| formula | symmetry | functional | result |
|---|---|---|---|
| Ni5Ga2Si | I4/mmm, tetragonal | r²SCAN | plasma frequency 4.04 eV; Fermi-surface rms average of vF 4.18 ×10⁵ m/s; bulk resistivity × electron mean free path 13.3 ×10⁻¹⁶ Ω m²; ωp,min 3.87 eV; ωp,max 4.37 eV; ρλ product along the best axis 12.8 ×10⁻¹⁶ Ω m² |
| Nb3Ru4Zn | I4/mmm, tetragonal | r²SCAN | plasma frequency 3.08 eV; Fermi-surface rms average of vF 3.58 ×10⁵ m/s; bulk resistivity × electron mean free path 20.5 ×10⁻¹⁶ Ω m²; ωp,min 1.97 eV; ωp,max 3.51 eV; ρλ product along the best axis 15.9 ×10⁻¹⁶ Ω m² |
| La5MgAl4 | P4/mmm, tetragonal | r²SCAN | plasma frequency 2.41 eV; Fermi-surface rms average of vF 3.22 ×10⁵ m/s; bulk resistivity × electron mean free path 32.8 ×10⁻¹⁶ Ω m²; ωp,min 1.86 eV; ωp,max 2.64 eV; ρλ product along the best axis 27.9 ×10⁻¹⁶ Ω m² |
| Ca2Cu9Zn3 | C222, orthorhombic | r²SCAN | plasma frequency 5.37 eV; Fermi-surface rms average of vF 6.57 ×10⁵ m/s; bulk resistivity × electron mean free path 12.6 ×10⁻¹⁶ Ω m²; ωp,min 5.32 eV; ωp,max 5.41 eV; ρλ product along the best axis 12.4 ×10⁻¹⁶ Ω m² |
| Ba2CuAu6Si | R-3m, rhombohedral | r²SCAN | plasma frequency 4.20 eV; Fermi-surface rms average of vF 5.99 ×10⁵ m/s; bulk resistivity × electron mean free path 18.2 ×10⁻¹⁶ Ω m²; ωp,min 3.12 eV; ωp,max 4.65 eV; ρλ product along the best axis 15.1 ×10⁻¹⁶ Ω m² |
| Cu12Au3Ga | P4/mmm, tetragonal | r²SCAN | plasma frequency 7.63 eV; Fermi-surface rms average of vF 9.96 ×10⁵ m/s; bulk resistivity × electron mean free path 8.69 ×10⁻¹⁶ Ω m²; ωp,min 7.57 eV; ωp,max 7.66 eV; ρλ product along the best axis 8.48 ×10⁻¹⁶ Ω m² |
| YZr3 | Pmmn, orthorhombic | r²SCAN | plasma frequency 3.03 eV; Fermi-surface rms average of vF 3.62 ×10⁵ m/s; bulk resistivity × electron mean free path 21.0 ×10⁻¹⁶ Ω m²; ωp,min 2.51 eV; ωp,max 3.27 eV; ρλ product along the best axis 18.4 ×10⁻¹⁶ Ω m² |
| BaSrCu2P2 | P-3m1, trigonal | r²SCAN | plasma frequency 1.29 eV; Fermi-surface rms average of vF 3.43 ×10⁵ m/s; bulk resistivity × electron mean free path 112 ×10⁻¹⁶ Ω m²; ωp,min 0.66 eV; ωp,max 1.50 eV; ρλ product along the best axis 86.1 ×10⁻¹⁶ Ω m² |
| Ta3Rh2Pt3 | Immm, orthorhombic | r²SCAN | plasma frequency 4.51 eV; Fermi-surface rms average of vF 4.56 ×10⁵ m/s; bulk resistivity × electron mean free path 12.3 ×10⁻¹⁶ Ω m²; ωp,min 3.11 eV; ωp,max 5.29 eV; ρλ product along the best axis 9.91 ×10⁻¹⁶ Ω m² |
| La2MgAg4Ga3 | P-4m2 | r²SCAN | plasma frequency 3.97 eV; Fermi-surface rms average of vF 4.47 ×10⁵ m/s; bulk resistivity × electron mean free path 15.2 ×10⁻¹⁶ Ω m²; ωp,min 3.36 eV; ωp,max 4.24 eV; ρλ product along the best axis 12.9 ×10⁻¹⁶ Ω m² |
| LaPtGe | I41md, tetragonal | r²SCAN | plasma frequency 3.04 eV; Fermi-surface rms average of vF 3.76 ×10⁵ m/s; bulk resistivity × electron mean free path 22.2 ×10⁻¹⁶ Ω m²; ωp,min 2.65 eV; ωp,max 3.22 eV; ρλ product along the best axis 19.9 ×10⁻¹⁶ Ω m² |
| Sr6Si2ON | Fm-3m, cubic | r2SCAN+rVV10 | plasma frequency 2.31 eV; Fermi-surface rms average of vF 3.09 ×10⁵ m/s; bulk resistivity × electron mean free path 33.0 ×10⁻¹⁶ Ω m² |